Simulation summary

Compound & Space group & Case & Theory & Remark & Result \\
\hline
Nb$_{4}$Au & #87 & - & HSE & - & lowest optical-branch frequency at the BZ center (negative for an imaginary mode) 108.5 cm-1 \\
SrCaCuGe$_{3}$ & #69 & - & r²SCAN & - & intensity reflection coefficient at 450 nm 47 %; intensity reflection coefficient at 550 nm 45 %; intensity reflection coefficient at 633 nm 43 %; intensity reflection coefficient at 650 nm 43 % \\
Na2Ga2Te3Se & C2 & - & r²SCAN+rVV10 & - & electron mass 17° off the c-axis 0.22 m_e; m$_{e}$*[010] 0.25 m_e; m$_{e}$* (17° from a*) 0.28 m_e \\
CaYS$_{2}$ & #123 & (110) face, thickness t = 5.5 Å & r²SCAN & - & average nearest-neighbor distance ⟨d$_{NN}$⟩ 2.756 Å; vertical distance between the film's topmost and bottommost nuclei 3.043 Å; minimum distance between any two atoms 2.716 Å \\
Pb$_{5}$Se$_{4}$Te & #166 & biaxially strained by +2% in the (0001) plane, cell otherwise fixed & HSE & without LO-TO splitting & top zone-centre optical mode 140 cm-1 \\
Zr$_{2}$Ni$_{2}$InSb & #122 & (001) face, outermost layer a half layer of Ni, subsurface Zr$_{2}$InSb & r²SCAN & - & calculated surface band gap 0.00 eV \\
Sc$_{4}$Ag$_{3}$Ga & #123 & - & r²SCAN & - & elastic stiffness constant C$_{11}$ 116 GPa; elastic stiffness constant C$_{12}$ 73.4 GPa; elastic stiffness constant C$_{13}$ 76.5 GPa; elastic stiffness constant C$_{33}$ 111 GPa; elastic stiffness constant C$_{44}$ 55.3 GPa; elastic stiffness constant C$_{66}$ 52.1 GPa \\
amorphous Ge$_{21}$Te$_{65}$S$_{14}$ (at.%) & - & - & r²SCAN with HSE06's shift & a learned potential made the glass & RI at 1550 nm 3.950 \\
Mg$_{3}$HgSe$_{4}$ & #31 & - & r²SCAN+rVV10 shifted to the HSE06 gap & - & real part of the refractive index for E ∥ a at 589 nm 2.47; RI at 589 nm (along b) 2.43; refractive index for 589 nm light polarised parallel to the c-axis 2.46 \\
C$_{5}$H$_{4}$BrCl$_{2}$CuN & #15 & - & HSE & - & calculated minimum direct band gap 3.12 eV \\
ScMnPt$_{2}$ & #123 & neutral Mn-on-Sc antisite defect (MnSc), 32-atom simulation cell, with respect to the elemental phases & r²SCAN+rVV10 & - & formation energy 1.41 eV \\
6H-SiC(000$\bar{1}$) covered by Zr$_{5}$Pb$_{3}$ & - & - & r²SCAN & - & areal energy density of the interface 1.13 J/m2 \\